We ran r²SCAN+U on YVSbO6 (Cc, monoclinic) and found that its atomic volume is 12.4 Å^3/atom. When Cd4SeS3 (Pmn2_1, orthorhombic) is calculated with r²SCAN+rVV10, the atomic volume is 25.8 Å^3/atom.